Calculated properties

Crystal  Symmetry  Case  Method  E_f [eV]
Al₄Ga₃AgBa₂  No. 115  neutral V_Al center, site 1d at 0 0 0.5, Al-rich  DFT (r2SCAN)  0.94
SnBeAsP  No. 24  neutral V_Be center, Be-rich  DFT (r2SCAN)  2.99
V₃Ca₂O₈  No. 12  neutral Vac_O center, site 4i at 0.4 0 0.55, O-rich  r²SCAN+U  4.37
Fe₃LaGe₂  No. 194  neutral Nᵢ center, 36-atom cell, from the pure elements  DFT (r2SCAN)  -0.41